Simulation summary

## La2O4 (C2/m), hydrogen in an interstitial position
derived from the study of a defect (r2SCAN, against HSE06's band edges), and from the study of self-trapping (r2SCAN, with the carrier's self-interaction removed) results
energy change on substituting a proton for a hole: -0.42 eV